{"compound": "CuVSb2S6", "space_group": "P1", "method": "HSE", "calculated Eg [eV]": 0.92}
{"compound": "rhombohedral Ca₂AuP", "space_group": "R3m, #160", "method": "N12", "calculated Eg [eV]": 0.47}
{"compound": "tetragonal Ca(BF₄)₂", "space_group": "I4₁/acd, #142", "method": "HSE", "calculated Eg [eV]": 10.47}
{"compound": "β-RbSiH₃", "method": "HSE", "calculated Eg [eV]": 2.81}
{"compound": "trigonal KTlPaBr₆", "space_group": "P-31c, #163", "method": "HSE", "calculated Eg [eV]": 3.32}
{"compound": "orthorhombic Sc₂NiBi", "space_group": "Amm2, #38", "method": "PBEsol+DMFT", "calculated Eg [eV]": 0.00}
{"compound": "hexagonal TmAgPb", "space_group": "P-62m, #189", "method": "HSE", "remark": "4f levels left out", "calculated Eg [eV]": 0.00}
{"compound": "L12 NbRu3", "space_group": "Pm-3m", "system": "+2.4% uniaxial strain along [110]", "method": "DFT-LDA", "calculated Eg [eV]": 0.00, "measured": "unstrained NbRu3 (phase not stated): band gap = 0 eV (a metal, no gap)"}
{"compound": "HfSiC2", "space_group": "P63mc", "method": "B3LYP", "calculated Eg [eV]": 2.30}
{"compound": "Pt4TiGa3Ge4", "space_group": "P-43m", "method": "r²SCAN", "calculated Eg [eV]": 0.00}
{"compound": "KRbH2F4", "space_group": "I422", "method": "HSE", "calculated Eg [eV]": 8.99}
{"compound": "triclinic MoN₂F₄", "space_group": "P-1, #2", "method": "GW (G0W0@r2SCAN)", "calculated Eg [eV]": 3.15}